DFT results

r2SCAN+rVV10 run on Cd10P2O4S9F4 in I-4 finished: unit-cell volume = 1206 Å³, number of atoms in the cell = 58